Simulation summary

Formula	Symmetry	Theory	Result
AgCuS	Cmcm	PET-OMat-S (machine-learned potential)	volume of the unit cell 227.2 Å³; number of formula units Z 4
cubic CsTaO3	-	MACE-MPA-0 (machine-learned potential)	volume of the unit cell 71.46 Å³; number of formula units Z 1
CsLiHgF6	P312	DFT (LDA)	volume of the unit cell (Z = 1) 153.7 Å³
Sn3ZnO4	P4mm	PBE+D3(BJ)	volume of the unit cell (8 atoms) 137.6 Å³
Pd2Si	Fm-3m	DFT-r2SCAN	volume of the unit cell (Z = 4) 183.7 Å³; volume per atom 15.31 Å³
Ti4Ni2P3	Amm2	DFT-r2SCAN	volume of the unit cell (18 atoms) 235.4 Å³
Sr4Hf3O10	I4/mmm	DFT-r2SCAN	volume of the unit cell 492.3 Å³; number of formula units Z 2
V2CrMnSi	Cm	DFT-r2SCAN	volume of the unit cell 128.5 Å³; number of formula units Z 2
Cs3GaAs2	P21/c	r2SCAN+rVV10	volume of the unit cell (Z = 8) 1887 Å³
ZrGeO4	Cmmm	rigid-ion Morse (force field)	volume of the unit cell 132.7 Å³; number of formula units Z 2
PbZrO3	Amm2	PET-OMat-S (machine-learned potential)	volume of the unit cell (Z = 2) 149.9 Å³
TaMoPtNi	Pmmm	DFT-r2SCAN	volume of the unit cell 58.44 Å³; number of formula units Z 1
LaLuO3	P63/mmc	DFT-HSE06	volume of the unit cell 161.5 Å³; number of atoms in the cell 10
CaRuCoAs2	I-4m2	r2SCAN+SOC	volume of the unit cell 176.9 Å³; number of formula units Z 2
Ga4SbAs3	P3m1	GFN1-xTB (tight binding)	volume of the unit cell 202.3 Å³; number of formula units Z 1
La5Sn2O12	C2/m	HISS	volume of the unit cell 594.6 Å³; number of atoms in the cell 38